Cs2GeSi (space group C2/c) by DFT (r2SCAN) → net moment 0.00 μB per formula unit
Rb₃Li₂VF₈ (space group P3̄m1) by r²SCAN+U → net moment 2.00 μB per formula unit
GdZn₅ (space group P6/mmm) by BEEF-vdW (remark: another spin order may be lower) → net moment 7.03 μB per formula unit
MnFe3Pt4Ni5 (space group Cm) by DFT (r2SCAN) (remark: another spin order may be lower) → net moment 18.43 μB per formula unit